Calculated properties

Within r2SCAN+SOC, n-type conduction in BaCa2Sb2 (space group P-3m1, no. 164) is found to have a peak τ-scaled power factor σS²/τ at 300 K of 11 ×10¹⁰ W/(m K² s), a peak τ-scaled power factor σS²/τ at 600 K of 29 ×10¹⁰ W/(m K² s) and a peak τ-scaled power factor σS²/τ at 900 K of 45 ×10¹⁰ W/(m K² s).
Within HSE06+SOC, free holes in wurtzite-stannite CZGS is found to have a maximum PF/τ at 300 K with a Seebeck coefficient of at least 100 μV/K in magnitude of 4.8 ×10¹⁰ W/(m K² s).
N-type conduction in MgAl2GeN4 (space group I-42m, no. 121) was studied in HSE06+SOC, where its peak τ-scaled power factor σS²/τ at 300 K equals 9.4 ×10¹⁰ W/(m K² s), its peak τ-scaled power factor σS²/τ at 600 K equals 28 ×10¹⁰ W/(m K² s) and its peak τ-scaled power factor σS²/τ at 900 K equals 52 ×10¹⁰ W/(m K² s).
Within r2SCAN+SOC, n-type conduction in Tl3TaS4 (space group I-43m, no. 217) is found to have a peak τ-scaled power factor σS²/τ at 300 K of 5.0 ×10¹⁰ W/(m K² s), a peak τ-scaled power factor σS²/τ at 600 K of 19 ×10¹⁰ W/(m K² s) and a peak τ-scaled power factor σS²/τ at 900 K of 33 ×10¹⁰ W/(m K² s).
Within r2SCAN+SOC, electrons in ErAl3(BO3)4 (space group R32) is found to have a peak τ-scaled power factor σS²/τ at 300 K of 13 ×10¹⁰ W/(m K² s), a peak τ-scaled power factor σS²/τ at 600 K of 17 ×10¹⁰ W/(m K² s) and a peak τ-scaled power factor σS²/τ at 900 K of 16 ×10¹⁰ W/(m K² s).
Within HSE06+SOC, holes in beta-TeO2 (space group Pbca) is found to have a maximum PF/τ at 300 K with a Seebeck coefficient of at least 100 μV/K in magnitude of 8.9 ×10¹⁰ W/(m K² s).
Electrons in Sb2S3 (space group P21/m) was studied in r2SCAN+SOC (remark: The undoped crystal's own electrons and holes change the coefficient by 10 μV/K or more up to 10¹⁸ per cm³ at 900 K, and the second set's often at heavier doping and lower temperature too. Those values hang on the gap, and on giving electrons and holes the same relaxation time. r2SCAN usually makes a gap too narrow), where its peak τ-scaled power factor σS²/τ at 300 K equals 13 ×10¹⁰ W/(m K² s), its peak τ-scaled power factor σS²/τ at 600 K equals 31 ×10¹⁰ W/(m K² s) and its peak τ-scaled power factor σS²/τ at 900 K equals 49 ×10¹⁰ W/(m K² s).
Electrons in Y2SnF8 (space group C2/m) was studied in HSE06+SOC, where its maximum PF/τ at 300 K with a Seebeck coefficient of at least 100 μV/K in magnitude equals 4.5 ×10¹⁰ W/(m K² s).
Within r2SCAN+SOC, electrons in L-SbOF (space group Pnma) is found to have a peak τ-scaled power factor σS²/τ at 300 K of 8.1 ×10¹⁰ W/(m K² s), a peak τ-scaled power factor σS²/τ at 600 K of 27 ×10¹⁰ W/(m K² s) and a peak τ-scaled power factor σS²/τ at 900 K of 50 ×10¹⁰ W/(m K² s).
Within HSE06+SOC, free holes in K2Cd2O3 (space group P2_1/c, no. 14) is found to have a peak τ-scaled power factor σS²/τ at 300 K of 11 ×10¹⁰ W/(m K² s), a peak τ-scaled power factor σS²/τ at 600 K of 24 ×10¹⁰ W/(m K² s) and a peak τ-scaled power factor σS²/τ at 900 K of 29 ×10¹⁰ W/(m K² s).
Within r2SCAN+SOC, n-type conduction in CuInGeSe4 (space group I-4, no. 82) is found to have a maximum PF/τ at 300 K with a Seebeck coefficient of at least 100 μV/K in magnitude of 1.6 ×10¹⁰ W/(m K² s) and a maximum PF/τ at 600 K with a Seebeck coefficient of at least 100 μV/K in magnitude of 7.3 ×10¹⁰ W/(m K² s).
Within r2SCAN+SOC, holes in TaON (space group C2/m) is found to have a peak τ-scaled power factor σS²/τ at 300 K of 17 ×10¹⁰ W/(m K² s), a peak τ-scaled power factor σS²/τ at 600 K of 23 ×10¹⁰ W/(m K² s) and a peak τ-scaled power factor σS²/τ at 900 K of 25 ×10¹⁰ W/(m K² s).
N-type conduction in lithium pyroarsenate (space group P-1, no. 2) was studied in r2SCAN+SOC, where its peak τ-scaled power factor σS²/τ at 300 K equals 3.2 ×10¹⁰ W/(m K² s), its peak τ-scaled power factor σS²/τ at 600 K equals 8.9 ×10¹⁰ W/(m K² s) and its peak τ-scaled power factor σS²/τ at 900 K equals 16 ×10¹⁰ W/(m K² s).
N-type conduction in AgHg2InSe4 (space group Cm, no. 8) was studied in HSE06+SOC, where its peak τ-scaled power factor σS²/τ at 300 K equals 0.91 ×10¹⁰ W/(m K² s), its peak τ-scaled power factor σS²/τ at 600 K equals 2.4 ×10¹⁰ W/(m K² s) and its peak τ-scaled power factor σS²/τ at 900 K equals 4.6 ×10¹⁰ W/(m K² s).
Within HSE06+SOC, electrons in Ag(XeF2)2(PF6) (space group I4/mcm) is found to have a peak τ-scaled power factor σS²/τ at 300 K of 8.0 ×10¹⁰ W/(m K² s), a peak τ-scaled power factor σS²/τ at 600 K of 21 ×10¹⁰ W/(m K² s) and a peak τ-scaled power factor σS²/τ at 900 K of 29 ×10¹⁰ W/(m K² s).
Within r2SCAN+SOC, n-type conduction in barium trisulfide (space group P2_12_12, no. 18) is found to have a maximum PF/τ at 900 K with a Seebeck coefficient of at least 100 μV/K in magnitude of 27 ×10¹⁰ W/(m K² s).
Within HSE06+SOC, n-type conduction in MgPtF6 (space group R-3, no. 148) is found to have a peak τ-scaled power factor σS²/τ at 300 K of 17 ×10¹⁰ W/(m K² s), a peak τ-scaled power factor σS²/τ at 600 K of 20 ×10¹⁰ W/(m K² s) and a peak τ-scaled power factor σS²/τ at 900 K of 17 ×10¹⁰ W/(m K² s).
N-type conduction in Ba2HfTiO6 (space group P4mm, no. 99) was studied in r2SCAN+SOC, where its peak τ-scaled power factor σS²/τ at 300 K equals 6.7 ×10¹⁰ W/(m K² s), its peak τ-scaled power factor σS²/τ at 600 K equals 20 ×10¹⁰ W/(m K² s) and its peak τ-scaled power factor σS²/τ at 900 K equals 39 ×10¹⁰ W/(m K² s).
N-type conduction in BaSrZnAs2 (space group Cmc2_1, no. 36) was studied in r2SCAN+SOC (remark: The undoped crystal's own electrons and holes change the coefficient by 10 μV/K or more up to 10¹⁸ per cm³ at 900 K, and the second set's often at heavier doping and lower temperature too. Those values hang on the gap, and on giving electrons and holes the same relaxation time. r2SCAN usually makes a gap too narrow. HSE06 gives these bands a gap of 1.08 eV), where its peak τ-scaled power factor σS²/τ at 300 K equals 5.4 ×10¹⁰ W/(m K² s), its peak τ-scaled power factor σS²/τ at 600 K equals 13 ×10¹⁰ W/(m K² s) and its peak τ-scaled power factor σS²/τ at 900 K equals 21 ×10¹⁰ W/(m K² s).
Free holes in Al4GeS7 (space group Pmn2_1, no. 31) was studied in r2SCAN+SOC, where its peak τ-scaled power factor σS²/τ at 300 K equals 12 ×10¹⁰ W/(m K² s), its peak τ-scaled power factor σS²/τ at 600 K equals 15 ×10¹⁰ W/(m K² s) and its peak τ-scaled power factor σS²/τ at 900 K equals 15 ×10¹⁰ W/(m K² s).
Within r2SCAN+SOC, free holes in CaAgP (space group P-62m, no. 189) (remark: The undoped crystal's own electrons and holes change the coefficient by 10 μV/K or more up to 10¹⁸ per cm³ at 300 K, up to 10¹⁹ at 600 K and up to 10¹⁹ at 900 K, and the second set's often at heavier doping and lower temperature too. Those values hang on the gap, and on giving electrons and holes the same relaxation time. r2SCAN usually makes a gap too narrow. HSE06 gives these bands a gap of 0.18 eV) is found to have a maximum PF/τ at 300 K with a Seebeck coefficient of at least 100 μV/K in magnitude of 2.1 ×10¹⁰ W/(m K² s), a maximum PF/τ at 600 K with a Seebeck coefficient of at least 100 μV/K in magnitude of 5.0 ×10¹⁰ W/(m K² s) and a maximum PF/τ at 900 K with a Seebeck coefficient of at least 100 μV/K in magnitude of 9.8 ×10¹⁰ W/(m K² s).
Within HSE06+SOC, n-type conduction in Ca3AlN3 (space group P2_1/c, no. 14) is found to have a maximum PF/τ at 300 K with a Seebeck coefficient of at least 100 μV/K in magnitude of 2.9 ×10¹⁰ W/(m K² s), a maximum PF/τ at 600 K with a Seebeck coefficient of at least 100 μV/K in magnitude of 7.9 ×10¹⁰ W/(m K² s) and a maximum PF/τ at 900 K with a Seebeck coefficient of at least 100 μV/K in magnitude of 20 ×10¹⁰ W/(m K² s).
Within HSE06+SOC, n-type conduction in Sr2Sc2O5 (space group P4/mmm, no. 123) is found to have a peak τ-scaled power factor σS²/τ at 300 K of 3.6 ×10¹⁰ W/(m K² s), a peak τ-scaled power factor σS²/τ at 600 K of 9.7 ×10¹⁰ W/(m K² s) and a peak τ-scaled power factor σS²/τ at 900 K of 17 ×10¹⁰ W/(m K² s).
N-type conduction in Na2CuAs (space group Cmcm, no. 63) was studied in r2SCAN+SOC (remark: The undoped crystal's own electrons and holes change the coefficient by 10 μV/K or more up to 10¹⁸ per cm³ at 900 K, and the second set's often at heavier doping and lower temperature too. Those values hang on the gap, and on giving electrons and holes the same relaxation time. r2SCAN usually makes a gap too narrow. HSE06 gives these bands a gap of 1.27 eV), where its maximum PF/τ at 300 K with a Seebeck coefficient of at least 100 μV/K in magnitude equals 8.7 ×10¹⁰ W/(m K² s).